r2SCAN run on HfAu6Zn5 in P2/m, no. 10 finished: E_above_hull = 44 meV atom⁻¹, E_coh per atom = 3.13 eV per atom, electronic DOS g(EF) = 0.26 per eV per atom, bare linear specific-heat coefficient γb = 7.4 mJ/(mol K²), mass density = 14.27 g/cm3, ΔHf (incl. SOC) = -0.282 eV per atom
r2SCAN run on amorphous Ni0.61Ta0.29Si0.1 alloy (remark: a learned potential made the glass) finished: vibrational entropy at 300 K = 3.84 k_B per atom, zero-point vibrational energy = 34.8 meV atom⁻¹
self-consistent phonons (a learned potential corrected by r2SCAN+rVV10, on DFT's structure as the potential relaxed it when warm) run on Cd5SeS4 in R3m, no. 160 finished: vibrational entropy at 300 K from SCPH with an r2SCAN-corrected machine-learning potential = 377 J/(mol K), vibrational free energy at 300 K from SCPH with an r2SCAN-corrected potential = -34.9 meV atom⁻¹, SCPH atomic volume at 300 K using an r2SCAN-corrected potential = 25.79 Å^3/atom, degree of anharmonicity at 300 K (SCPH, machine-learned potential corrected to r2SCAN+rVV10) = 0.271
r2SCAN run on TiMn4Pd15 in P4/mmm finished: E_above_hull = 3 meV atom⁻¹, E_coh per atom = 4.38 eV per atom, electronic DOS g(EF) = 0.68 per eV per atom, bare linear specific-heat coefficient γb = 32.2 mJ/(mol K²), mass density = 10.43 g/cm3
r2SCAN run on Ba3Zn9Ga2 in Immm finished: E_above_hull = 133 meV atom⁻¹, E_coh per atom = 1.98 eV per atom, electronic DOS g(EF) = 0.61 per eV per atom, bare linear specific-heat coefficient γb = 20.3 mJ/(mol K²), mass density = 5.73 g/cm3
r2SCAN+rVV10 run on a-Hf0.61Nb0.34Si0.05O2.17 (remark: a learned potential made the glass) finished: vibrational entropy at 300 K = 2.37 k_B per atom, zero-point vibrational energy = 71.3 meV atom⁻¹
PBEsol+DMFT run on ZrTiSe4 in P2/m, no. 10, -3% biaxial strain parallel to (001) finished: Sommerfeld coefficient γ = 1.860 mJ/(mol K²)
r2SCAN run on V2IrPd3 in Pmm2, no. 25 finished: E_above_hull = 78 meV atom⁻¹, E_coh per atom = 5.10 eV per atom, electronic DOS g(EF) = 0.73 per eV per atom, bare linear specific-heat coefficient γb = 10.32 mJ/(mol K²), mass density = 11.92 g/cm3, ΔHf (incl. SOC) = -0.307 eV per atom
r2SCAN run on Mg3Pt2Ga4 in C2/m finished: E_above_hull = 12 meV atom⁻¹, E_coh per atom = 3.69 eV per atom, electronic DOS g(EF) = 0.25 per eV per atom, bare linear specific-heat coefficient γb = 5.31 mJ/(mol K²), mass density = 8.16 g/cm3, ΔHf (incl. SOC) = -0.581 eV per atom
r2SCAN run on La4YMg in P4/mmm, no. 123 finished: E_above_hull = 25 meV atom⁻¹, E_coh per atom = 3.62 eV per atom, electronic DOS g(EF) = 0.89 per eV per atom, bare linear specific-heat coefficient γb = 12.54 mJ/(mol K²), mass density = 5.24 g/cm3
r2SCAN run on Au3InAl in P2_1/m, no. 11 finished: E_above_hull = 48 meV atom⁻¹, E_coh per atom = 3.51 eV per atom, electronic DOS g(EF) = 0.26 per eV per atom, bare linear specific-heat coefficient γb = 3.05 mJ/(mol K²), mass density = 12.8 g/cm3, ΔHf (incl. SOC) = -0.269 eV per atom
PBEsol+DMFT run on RhNi2Te6(10-10) slab in P-31m, no. 162, 5.8 Å thin film finished: Sommerfeld coefficient γ = 26.676 mJ/(mol K²)
PBEsol+DMFT run on NbWS4 in Amm2, no. 38 finished: Sommerfeld coefficient γ = 6.738 mJ/(mol K²)
r2SCAN run on CaAuGaAl2 in I4mm, no. 107 finished: E_above_hull = 0.0 meV atom⁻¹, E_coh per atom = 3.72 eV per atom, electronic DOS g(EF) = 0.31 per eV per atom, bare linear specific-heat coefficient γb = 3.70 mJ/(mol K²), mass density = 6.09 g/cm3, ΔHf (incl. SOC) = -0.633 eV per atom
r2SCAN run on Fe2Co2Ni5 in C2/m finished: E_above_hull = 67 meV atom⁻¹, E_coh per atom = 4.72 eV per atom, electronic DOS g(EF) = 0.76 per eV per atom, bare linear specific-heat coefficient γb = 16.20 mJ/(mol K²), mass density = 8.86 g/cm3
r2SCAN, quasi-harmonic to first order, at constant pressure, with the electrons' part, if any run on TiNb3O6 in R-3 finished: heat capacity at constant pressure at 300 K (r2SCAN) = 192 J/(mol K)
r2SCAN run on Ni3Sn-type lanthanum trialuminide (LaAl3) finished: constant-volume heat capacity at 50 K = 19.2 J/(mol K), constant-volume heat capacity at 100 K = 53.2 J/(mol K), constant-volume heat capacity at 200 K = 82.8 J/(mol K), constant-volume heat capacity at 298 K = 91.6 J/(mol K), constant-volume heat capacity at 600 K = 97.6 J/(mol K), constant-volume heat capacity at 1000 K = 98.8 J/(mol K)
r2SCAN run on Ag5AuGa2 in Immm, no. 71 finished: E_above_hull = 79 meV atom⁻¹, E_coh per atom = 2.94 eV per atom, electronic DOS g(EF) = 0.29 per eV per atom, bare linear specific-heat coefficient γb = 5.44 mJ/(mol K²), mass density = 10.68 g/cm3, ΔHf (incl. SOC) = -0.005 eV per atom
r2SCAN run on ScInAl2 in P4/mmm, no. 123 finished: E_above_hull = 55 meV atom⁻¹, E_coh per atom = 3.80 eV per atom, electronic DOS g(EF) = 0.33 per eV per atom, bare linear specific-heat coefficient γb = 3.08 mJ/(mol K²), mass density = 4.72 g/cm3
PBEsol+DMFT run on Mg2YCo2 in I4/mmm, no. 139 finished: Sommerfeld coefficient γ = 54.35 mJ/(mol K²)
r2SCAN run on Mg6Al7 in R-3m, no. 166 finished: E_above_hull = 4 meV atom⁻¹, E_coh per atom = 2.73 eV per atom, electronic DOS g(EF) = 0.37 per eV per atom, bare linear specific-heat coefficient γb = 11.4 mJ/(mol K²), mass density = 2.24 g/cm3
r2SCAN+rVV10 run on strontium triarsenide (SrAs3) in C2/m, no. 12 finished: E_above_hull = 0.0 meV atom⁻¹, E_coh per atom = 3.53 eV per atom, electronic DOS g(EF) = 0.06 per eV per atom, bare linear specific-heat coefficient γb = 0.56 mJ/(mol K²), mass density = 5.19 g/cm3
r2SCAN run on Sc6Se2S in P2_1/c, no. 14 finished: E_above_hull = 64 meV atom⁻¹, E_coh per atom = 4.82 eV per atom, electronic DOS g(EF) = 0.69 per eV per atom, bare linear specific-heat coefficient γb = 14.58 mJ/(mol K²), mass density = 4.06 g/cm3
r2SCAN run on Y7RhS5 in Cmcm, no. 63 finished: E_above_hull = 3 meV atom⁻¹, E_coh per atom = 5.67 eV per atom, electronic DOS g(EF) = 0.44 per eV per atom, bare linear specific-heat coefficient γb = 13.5 mJ/(mol K²), mass density = 5.03 g/cm3